Calculated properties

Crystal & Space group & Case & Theory & Result \\
\hline
tetragonal LaNi2Sn2 intermetallic & P4/nmm, No. 129 & (1 0 0) face, LaNi2Sn2-terminated, with LaNi2Sn2 beneath & r2SCAN & mean tensile surface stress (τ_11 + τ_22)/2 1.9 N/m \\
ZnAl10O16 & R3m & - & r2SCAN & K/G 1.84; P-wave velocity V_P 9.65 km s⁻¹; sound velocity v_T (shear mode) 5.41 km s⁻¹; average acoustic velocity 6.03 km s⁻¹; Debye temperature (Θ_D) 854 K; theoretical minimum κ_L 2.6 W/mK \\